## Na₂SnZrSeS₃ (Pm)
SevenNet-l3i5 (machine-learned potential) results
transverse elastic wave velocity in the polycrystal: 2.081 km s⁻¹
Debye temperature from elastic constants: 240.0 K

## Nb₄TaC₂N₃ (P-6m2)
r2SCAN results
formation energy per atom: -0.9 eV per atom

## Mg3ZnO4 (Pm-3m), O vacancy, site 3d at 0.5 0 0
HSE06 results
remark: further charges may be stable
(+2/+1) charge transition level above the VBM: 1.89 eV
(+2/+1) charge transition level below the CBM: 2.31 eV
(+1/0) charge transition level above the VBM: 2.43 eV
(+1/0) charge transition level below the CBM: 1.77 eV

## lutetium tritelluride (Cmcm)
r2SCAN+rVV10 results
formation energy per atom: -0.9 eV per atom

## Tl₂MnSiSe₄ (I-42m)
r2SCAN+rVV10 results
principal component of the electric field gradient at the silicon site: -0.094 ×10²¹ V/m²
asymmetry parameter of the electric field gradient at Si: 0.00
principal component of the electric field gradient at the selenium site: 22.4 ×10²¹ V/m²
asymmetry parameter of the electric field gradient at Se: 0.07

## ZrNCl/phosphorene vdW heterojunction
r2SCAN+rVV10 results
binding energy between the layers: 14.19 meV/Å²
d_interlayer: 3.444 Å
interface dipole: -0.103 eV

## AgCuRe₂O₈ (C2/m)
r2SCAN+rVV10 shifted to the HSE06 gap results
long-wavelength refractive index: 2.30
optical dielectric constant: 5.30
n(589 nm): 2.71
Δn(λ → ∞): 0.289
Δn at 589 nm: 0.757
direct absorption onset at α = 1 μm⁻¹: 2.25 eV

## PbSe (100)/BiSe₂ (10-1) junction
r2SCAN+rVV10 with HSE06 band edges results
E_v(film) - E_v(substrate): 0.722 eV
E_c(film) - E_c(substrate): 0.0885 eV

## PdPt₄S₅ (P4₂/m), temperature: 300
r2SCAN results
maximum directional lattice thermal conductivity at room temperature from the Boltzmann transport equation with r2SCAN: 42.86 W/m·K
average lattice thermal conductivity κ_L at room temperature without isotope scattering (Boltzmann transport equation, r2SCAN): 44.63 W/m·K
Γ_4ph/Γ_total of heat-carrying phonons at room temperature (r2SCAN, BTE): 9.0 %
phonon mean-free-path at a normalised accumulated thermal conductivity of 0.5 at room temperature (Peierls–Boltzmann equation, r²SCAN): 197.1 nm
κ_lat along the a axis at room temperature from the phonon Boltzmann equation in r2SCAN: 42.86 W/m·K
κ_L along b at room temperature (r2SCAN, phonon BTE): 42.86 W/m·K

## Ag₃TaF₈ (C2/c)
r2SCAN results
11 component of the elastic stiffness tensor in Voigt notation: 80.4 GPa
12 component of the elastic stiffness tensor in Voigt notation: 51.5 GPa
13 component of the elastic stiffness tensor in Voigt notation: 63.8 GPa
22 component of the elastic stiffness tensor in Voigt notation: 57.0 GPa
23 component of the elastic stiffness tensor in Voigt notation: 64.5 GPa
33 component of the elastic stiffness tensor in Voigt notation: 92.2 GPa

## CsMgCl3 (P63/mmc)
r2SCAN+rVV10 results
upper limit of the phonon spectrum: 389 1/cm
average phonon wavenumber: 158 1/cm
Θ_D from the first moment of the phonon DOS: 302 K
max. phononic bandgap width: 9 1/cm
zero-point vibrational energy (ZPVE): 29.3 meV/atom
mass-specific isochoric heat capacity at 298 K: 0.445 J g⁻¹ K⁻¹

## Zr₈O₃N₂(001) surface (C2/m)
r2SCAN results
specific surface energy: 1.8 J/m²